compound, space group, theory, result
MnCo3Al2, P4/mmm, r2SCAN, vibrational free energy F_vib at T = 50 K 48 meV/atom; vibrational free energy F_vib at T = 100 K 47 meV/atom; vibrational free energy F_vib at T = 200 K 37 meV/atom; vibrational free energy F_vib at T = 298 K 19 meV/atom; vibrational free energy F_vib at T = 600 K -79 meV/atom; vibrational free energy F_vib at T = 1000 K -266 meV/atom
SrPtAuBi2, P21/m, r2SCAN+rVV10, interband imaginary permittivity ε″ at 3 eV 10; interband imaginary permittivity ε″ at 5 eV 6.8